Computed values

formula  symmetry  functional  remark  result  expt.
Na3 Te6 Th2 Tl1  C2/m, no. 12  r²SCAN+rVV10  -  energy above the convex hull 43 meV atom⁻¹; cohesive energy (E_coh) 3.99 eV per atom; crystallographic density Dx 6.11 g/cc; formation energy per atom including spin-orbit coupling -1.191 eV per atom  -
(CH₃NH₃)₂AgInBr₆  P3̄, no. 147  r²SCAN+rVV10  -  energy above the convex hull 30 meV atom⁻¹; cohesive energy (E_coh) 3.35 eV per atom; crystallographic density Dx 3.61 g/cc  -
CrMoSiO6  P42nm  r²SCAN+U  -  energy above the convex hull 70 meV atom⁻¹; crystallographic density Dx 5.26 g/cc  -
SeBrCl3  Cc  r²SCAN+rVV10  -  energy above the convex hull 23 meV atom⁻¹; cohesive energy (E_coh) 2.03 eV per atom; crystallographic density Dx 3.23 g/cc  -
Ge1 K2 Se3  P1̄, no. 2  r²SCAN+rVV10  -  energy above the convex hull 0.0 meV atom⁻¹; cohesive energy (E_coh) 3.34 eV per atom; crystallographic density Dx 3.49 g/cc  density = 3.48 g/cm³ (triclinic, directly measured density)
Br6 Ga1 K1 Zr1  P3̄1c, no. 163  r²SCAN+rVV10  -  energy above the convex hull 56 meV atom⁻¹; cohesive energy (E_coh) 3.53 eV per atom; crystallographic density Dx 3.63 g/cc  -
Lu2 O4  C2/m, no. 12  DFT-r2SCAN  -  energy above the convex hull 25 meV atom⁻¹; cohesive energy (E_coh) 6.53 eV per atom; crystallographic density Dx 9.47 g/cc  -
Bi1 Er1 S4 Tl2  P2/m, no. 10  r²SCAN+rVV10  4f levels left out  energy above the convex hull 1 meV atom⁻¹; crystallographic density Dx 7.29 g/cc; formation energy per atom including spin-orbit coupling -1.051 eV per atom  -
CuZnBr3  C2/m  r²SCAN+rVV10  -  energy above the convex hull 63 meV atom⁻¹; cohesive energy (E_coh) 2.74 eV per atom; crystallographic density Dx 4.64 g/cc  -
RbLa2Br6  C2/m  r²SCAN+rVV10  -  energy above the convex hull 43 meV atom⁻¹; cohesive energy (E_coh) 4.16 eV per atom; crystallographic density Dx 4.71 g/cc  -
As1 B2 Li1 O6  R3̄, no. 148  DFT-r2SCAN  -  energy above the convex hull 46 meV atom⁻¹; cohesive energy (E_coh) 5.48 eV per atom; crystallographic density Dx 3.82 g/cc  -
As1 Si1 Te3  R3̄, no. 148  r²SCAN+rVV10  -  energy above the convex hull 2 meV atom⁻¹; cohesive energy (E_coh) 3.13 eV per atom; crystallographic density Dx 5.43 g/cc; formation energy per atom including spin-orbit coupling -0.048 eV per atom  -